First-principles data

When MgZnS2 (Cmmm) is calculated with ensemble Monte Carlo (on r2SCAN's valleys corrected by HSE06), the electron drift velocity reduction from E<sub>peak</sub> to 2E_peak is 20 %, the maximum electron drift velocity is 1.83 10⁷ cm/s, the electric field to reach 90% of the maximum electron drift velocity is 93 kV/cm, the electron drift mobility in the field direction from Monte Carlo simulation is 310 cm² V⁻¹ s⁻¹, the threshold field E<sub>th</sub> for peak electron velocity is 130 kV/cm and the electron ⟨E⟩ at 100 kV/cm is 0.158 eV. We ran ensemble Monte Carlo (on r2SCAN's valleys corrected by HSE06) on ordered AgInSe<sub>0.5</sub>S<sub>1.5</sub> (C2) and found that its electron drift velocity reduction from E<sub>peak</sub> to 2E_peak is 32 %, its maximum electron drift velocity is 2.03 10⁷ cm/s, its electric field to reach 90% of the maximum electron drift velocity is 23 kV/cm, its electron drift mobility in the field direction from Monte Carlo simulation is 1100 cm² V⁻¹ s⁻¹, its threshold field E<sub>th</sub> for peak electron velocity is 31 kV/cm and its electron ⟨E⟩ at 100 kV/cm is 1.139 eV.